Calculated properties

compound & symmetry & theory & average distance from K to its 6 nearest neighbors [Å] & average distance from Rb to its 6 nearest neighbors [Å] \\
\hline
RbKCaPbO4 & P2/m & DFT-r2SCAN & 2.865 & 2.797 \\